Simulation summary

Compound  Space group  System  Method  Remark  Result
orthorhombic Cd1 Cu2 S2 Sn1 Te2  Fmm2, orthorhombic  Al on the Sn site  r2SCAN+rVV10 with HSE06 band edges  -  transition level ε(0/-) measured from the VBM 0.03 eV; transition level ε(0/-) measured down from the CBM 0.53 eV
La4Si2O7S3  I41/amd  S on Si's site  r2SCAN with HSE06 band edges  further charges may be stable  transition level ε(2+/0) measured from the VBM 1.47 eV; transition level ε(2+/0) measured down from the CBM 2.28 eV
monoclinic InSe  -  missing In atom  r2SCAN+rVV10 with HSE06 band edges  further charges may be stable  transition level ε(3+/+) measured from the VBM 0.05 eV; transition level ε(3+/+) measured down from the CBM 1.53 eV; transition level ε(+/0) measured from the VBM 0.32 eV; transition level ε(+/0) measured down from the CBM 1.25 eV; transition level ε(0/-) measured from the VBM 0.36 eV; transition level ε(0/-) measured down from the CBM 1.22 eV
SrGeTeO6  P312  F on O's site  r2SCAN with HSE06 band edges  -  transition level ε(+/0) measured from the VBM 3.88 eV; transition level ε(+/0) measured down from the CBM 1.25 eV; transition level ε(0/-) measured from the VBM 3.89 eV; transition level ε(0/-) measured down from the CBM 1.24 eV